{"formula": "Sr2Ni2Rh", "sg": "Immm", "xc": "DFT (r2SCAN)", "colour CIELAB (L*)": 77, "colour CIELAB (a*)": 0.00, "colour CIELAB (b*)": 2, "colour CIELAB (C*)": 2}